DFT results

Formula; Space group; Method; Result
Ti4PtCu; P4/mmm; r²SCAN+SOC; "volume of the unit cell (Z = 1) 93.74 Å³; volume per atom 15.62 Å³"
pyrochlore Sn2Bi2O7; Fd-3m, no. 227; DFT (r2SCAN); volume of the unit cell (Z = 8) 1199 Å³